Computed values

With DFT (r2SCAN), we obtain for Ca₉Sn₃O₂ (space group P3̄m1) a cell volume (Z = 1) of 348.9 Å³.
Calculations on KYP₂S₆ (space group P1̄) with DFT (r2SCAN) yield a unit-cell volume of 481.6 Å³ and a number of atoms in the cell of 20.
Calculations on MgInAlO₄ (space group R3m) with MACE-MPA-0 (machine-learned potential) yield a volume of the conventional unit cell (hexagonal axes, Z = 3) of 242.3 Å³ and a volume per atom of 11.54 Å³.
With MACE-MPA-0 (machine-learned potential), we obtain for V₂FeGa (space group Ama2) a unit cell volume of 202.5 Å³ and a number of formula units Z of 4.